- hexagonal ZnSrOSe [P63mc]: DFT-r2SCAN Zn–O nearest-neighbor distance 1.89 Å, Sr–O nearest-neighbor distance 2.42 Å, Zn–Se nearest-neighbor distance 2.50 Å
- monoclinic In3Au2AgO6 [C2/m]: r²SCAN+rVV10 calculated VBM–CBM gap 0.45 eV
- tetragonal pentamolybdenum trisilicide [I4/mcm], (211) surface: DFT-r2SCAN specific surface energy 2.53 J/m²
- ZnSnSb2(110)/AgAlTe2(110), lattice match 3: r²SCAN+rVV10 with dielectric-dependent hybrid r²SCAN band edges (remark: this method missed its lab check) band offset VBM(ZnSnSb2) − VBM(AgAlTe2) 1.00 eV, band offset CBM(ZnSnSb2) − CBM(AgAlTe2) -0.96 eV
- orthorhombic SbP3O9 [C2221]: DFT-r2SCAN main Raman peak position 1285 cm^-1, percent area of the most intense Raman band 14, Raman efficiency of the strongest peak 110 ×10⁻⁹ per cm per sr, Raman efficiency summed over all modes 770 ×10⁻⁹ per cm per sr, average electronic contribution to the dielectric constant 3.00
- Pb6AmF15 [R3m]: DFT-r2SCAN formation energy relative to the convex hull 23 meV/atom, cohesive energy of the solid 4.27 eV atom⁻¹, density ρ 8.22 g/cm³, SOC-corrected formation energy -2.701 eV atom⁻¹
- Ta4Pt5Zn [P4/mmm]: DFT-r2SCAN avg. Bader charge (Ta) 1.20 e, avg. Bader charge (Pt) -1.07 e, avg. Bader charge (Zn) 0.56 e
- tetragonal Cu4TiSc5 [P4/mmm]: DFT-r2SCAN Sc 3d PDOS per atom integrated over occupied states 1.9, centroid of the occupied Sc 3d PDOS (EF = 0) -1.67 eV, Ti 3d PDOS per atom integrated over occupied states 2.9, centroid of the occupied Ti 3d PDOS (EF = 0) -0.76 eV, Cu 3d PDOS per atom integrated over occupied states 9.7, centroid of the occupied Cu 3d PDOS (EF = 0) -3.35 eV
- TiPdGe deposited on CdTe(110): DFT-r2SCAN interface energy E_int 0.68 J/m²
- rhombohedral Ge3Si11 [R3m]: DFT (LDA) (remark: doubtful: it includes the strain energy of another functional's geometry) formation energy from the elements 0.01 eV atom⁻¹
- monoclinic InK2RbCl4 [P2/m]: r²SCAN+rVV10 shifted to the HSE06 gap long-wavelength refractive index 1.72, optical dielectric constant 2.95, index of refraction at 589 nm 1.76, long-wavelength Δn 0.005, optical anisotropy Δn (589 nm) 0.004, Abbe number 22
- triclinic BaB2ZrS3O3 [P1]: DFT-PBEsol frequency of the lowest Γ-point optical mode (negative values denote imaginary frequencies) 85.47 cm^-1, average electronic part of the relative permittivity 5.104, zero-frequency electronic refractive index (directional average) 2.259